Within r2SCAN, Ca5PdPt2 (space group I4/mcm) is found to have an elastic modulus c$_{11}$ of 76.7 GPa, an elastic modulus c$_{12}$ of 33.7 GPa, an elastic modulus c$_{13}$ of 35.2 GPa, an elastic modulus c$_{33}$ of 58.5 GPa, an elastic modulus c$_{44}$ of 17.7 GPa and an elastic modulus c$_{66}$ of 26.8 GPa.

SrBiAuSe$_{3}$ (space group #11) was studied in r2SCAN+rVV10, where its elastic modulus c$_{44}$ equals 12.6 GPa, its elastic modulus c$_{55}$ equals 8.3 GPa, its elastic modulus c$_{66}$ equals 56.0 GPa, its elastic modulus c$_{15}$ equals -3.0 GPa, its elastic modulus c$_{25}$ equals -3.8 GPa and its elastic modulus c$_{35}$ equals -1.0 GPa.